MgY2In in Fm-3m
functional: PET-OMAD-S (machine-learned potential)
lowest optical phonon frequency at Γ (imaginary shown as negative): 125.8 cm-1
average linear CTE at 300 K: 15.44 ppm/K
Grüneisen coefficient at a temperature of 300 K: 1.494
isobaric heat capacity at 300 K: 98.08 J/(mol K)
298.15 K entropy: 161.12 J/(mol K)

In3AsSb2 in P3m1
functional: PET-OMAD-S (machine-learned potential)
lowest optical phonon frequency at Γ (imaginary shown as negative): 33.66 cm-1
average linear CTE at 300 K: 7.127 ppm/K
Grüneisen coefficient at a temperature of 300 K: 0.776
isobaric heat capacity at 300 K: 145.20 J/(mol K)
298.15 K entropy: 254.94 J/(mol K)

NbIrAl2 in P4/mmm
functional: DFT-r2SCAN
lowest optical phonon frequency at Γ (imaginary shown as negative): 132.4 cm-1
average linear CTE at 300 K: 7.189 ppm/K
Grüneisen coefficient at a temperature of 300 K: 1.639
isobaric heat capacity at 300 K: 90.40 J/(mol K)
298.15 K entropy: 104.04 J/(mol K)

RhAs2 in P21/c
functional: DFT-r2SCAN
lowest optical phonon frequency at Γ (imaginary shown as negative): 103.1 cm-1
average linear CTE at 300 K: 6.904 ppm/K
Grüneisen coefficient at a temperature of 300 K: 1.390
isobaric heat capacity at 300 K: 69.42 J/(mol K)
298.15 K entropy: 83.25 J/(mol K)

Al3Ga in Pm-3m
functional: PET-OMAD-S (machine-learned potential)
lowest optical phonon frequency at Γ (imaginary shown as negative): 115.3 cm-1
average linear CTE at 300 K: 23.95 ppm/K
Grüneisen coefficient at a temperature of 300 K: 2.250
isobaric heat capacity at 300 K: 97.92 J/(mol K)
298.15 K entropy: 128.48 J/(mol K)

cristobalite-type BPO4 in I-4, at 4 GPa
functional: DFT-r2SCAN
lowest optical phonon frequency at Γ (imaginary shown as negative): 261.2 cm-1
average linear CTE at 300 K: 5.638 ppm/K
Grüneisen coefficient at a temperature of 300 K: 0.577
isobaric heat capacity at 300 K: 76.02 J/(mol K)
298.15 K entropy: 58.260 J/(mol K)
experiment: BPO4 (I-4) at ambient pressure: linear thermal expansion coefficient 9 10⁻⁶/K (298 to 1273 K)

RuSr2H6 in Fm-3m
functional: DFT-PBEsol
lowest optical phonon frequency at Γ (imaginary shown as negative): 135.3 cm-1
average linear CTE at 300 K: 15.31 ppm/K
Grüneisen coefficient at a temperature of 300 K: 1.377
isobaric heat capacity at 300 K: 115.02 J/(mol K)
298.15 K entropy: 130.05 J/(mol K)

CdBeGe2As4 in I-4
functional: DFT-PBEsol
lowest optical phonon frequency at Γ (imaginary shown as negative): 62.90 cm-1
average linear CTE at 300 K: 5.796 ppm/K
Grüneisen coefficient at a temperature of 300 K: 0.692
isobaric heat capacity at 300 K: 181.60 J/(mol K)
298.15 K entropy: 255.12 J/(mol K)